Simulation summary

C4 W1 Zr3 (Pm-3m, no. 221)
functional: r2SCAN meta-GGA
heat of formation: -0.67 eV atom⁻¹

triclinic WO3
functional: r2SCAN meta-GGA
heat of formation: -2.31 eV atom⁻¹
experiment: formation enthalpy = -843 kJ/mol (triclinic)

Al3 Co2 Rh1 (P4/mmm, no. 123)
functional: r2SCAN meta-GGA
heat of formation: -0.75 eV atom⁻¹

Ba3 Cd2 Cu2 Sb4 (P-3m1, no. 164)
functional: r2SCAN+rVV10
heat of formation: -0.76 eV atom⁻¹